| Formula | Space group | Method | Copper 3d occupation number per atom | VBM-referenced center of mass of the occupied Cu 3d partial DOS [eV] | Oxygen 2p occupation number per atom | VBM-referenced center of mass of the occupied O 2p partial DOS [eV] |
|---|---|---|---|---|---|---|
| CaCuO2 | P21/m | r2SCAN+U | 9.2 | -3.37 | 5.3 | -1.96 |